Task: estimate the r2SCAN+rVV10 with HSE06 band edges result for Pt vacancy in PtOF2 (Pca21) (remark: further charges may be stable).
Answer: number of unpaired electrons in the -1 charge state 1 and number of unpaired electrons in the -2 charge state 0.00

Q: What does r2SCAN with HSE06 band edges give for oxygen-site chlorine (ClO) in orthorhombic Zr₃O₃N₂ (Cmcm) (Wyckoff position 8f (0, 0.04, 0.12))?
A: The number of unpaired electrons in the +1 charge state is 0.00, the number of unpaired electrons in the 0 charge state is 1 and the number of unpaired electrons in the -1 charge state is 0.00.

Task: estimate the r2SCAN+rVV10 with HSE06 band edges result for sulfur-site phosphorus (PS) in orthorhombic Rb₂Pt₃S₄ (Fmmm).
Answer: number of unpaired electrons in the +1 charge state 0.00, number of unpaired electrons in the 0 charge state 1 and number of unpaired electrons in the -1 charge state 0.00

Task: estimate the r2SCAN+rVV10 with HSE06 band edges result for hafnium-site niobium (NbHf) in CdI2-type HfS₂.
Answer: number of unpaired electrons in the +1 charge state 0.00, number of unpaired electrons in the 0 charge state 1 and number of unpaired electrons in the -1 charge state 2

Q: What does r2SCAN with HSE06 band edges give for C on N's site in MgGa2SiN4 (I-42m)?
A: The number of unpaired electrons in the +2 charge state is 1, the number of unpaired electrons in the +1 charge state is 0.00, the number of unpaired electrons in the 0 charge state is 1 and the number of unpaired electrons in the -1 charge state is 0.00.